Rh4Sc3Y in R-3m; r2SCAN; energy above hull: 26 meV/atom; cohesive energy: 5.74 eV/atom; states at Fermi level: 0.32 per eV per atom; unenhanced Sommerfeld coefficient: 6.00 mJ/(mol K²); density: 7.58 g/cm³
Ag2BaSi2 in I4/mmm; r2SCAN; energy above hull: 42 meV/atom; cohesive energy: 3.69 eV/atom; states at Fermi level: 0.35 per eV per atom; unenhanced Sommerfeld coefficient: 4.15 mJ/(mol K²); density: 6.24 g/cm³
PuMgCaN3 in P21/m; r2SCAN; energy above hull: 60 meV/atom; cohesive energy: 4.75 eV/atom; states at Fermi level: 0.17 per eV per atom; unenhanced Sommerfeld coefficient: 2.46 mJ/(mol K²); density: 7.27 g/cm³; formation energy with spin-orbit coupling: -1.237 eV/atom
BaRhP2O8 in C2/m; r2SCAN; energy above hull: 18 meV/atom; cohesive energy: 5.36 eV/atom; states at Fermi level: 0.22 per eV per atom; unenhanced Sommerfeld coefficient: 6.4 mJ/(mol K²); density: 4.40 g/cm³
ZnY6Te5 in C2/m; r2SCAN+rVV10; energy above hull: 0.0 meV/atom; cohesive energy: 4.77 eV/atom; states at Fermi level: 0.36 per eV per atom; unenhanced Sommerfeld coefficient: 10.3 mJ/(mol K²); density: 5.99 g/cm³; formation energy with spin-orbit coupling: -1.405 eV/atom
Nb2V3Si4 in P21/c; r2SCAN; energy above hull: 0.0 meV/atom; cohesive energy: 5.71 eV/atom; states at Fermi level: 0.69 per eV per atom; unenhanced Sommerfeld coefficient: 14.58 mJ/(mol K²); density: 5.97 g/cm³
ZnAuNi in I4mm; r2SCAN; energy above hull: 65 meV/atom; cohesive energy: 3.30 eV/atom; states at Fermi level: 0.37 per eV per atom; unenhanced Sommerfeld coefficient: 2.64 mJ/(mol K²); density: 12.97 g/cm³; formation energy with spin-orbit coupling: -0.124 eV/atom
RbKBiO3 in C2/c; r2SCAN; energy above hull: 94 meV/atom; cohesive energy: 3.41 eV/atom; states at Fermi level: 0.17 per eV per atom; unenhanced Sommerfeld coefficient: 2.40 mJ/(mol K²); density: 5.04 g/cm³; formation energy with spin-orbit coupling: -1.272 eV/atom